First-principles data

Compound, Space group, Case, Functional, Remark, Result
double perovskite TaAlSr₂O₆, -, pressurized to 2.5 GPa, DFT-PBEsol, -, lowest zone-center optical phonon frequency (negative if imaginary) -52.62 cm-1
CrScB₄, "Cmmm, No. 65", -, RPA@r2SCAN, -, heat of formation -0.70 eV atom⁻¹
AuPtMg₂La, "I4mm, No. 107", -, DFT-r2SCAN, -, wavelength at the reflectance minimum 690 nm; reflectance R(λ_dip) 60 %
BaCaMn4As4, Pm, -, DFT-PBEsol, not the ground state, mean first-shell distance ⟨R⟩ for the As site 2.474 Å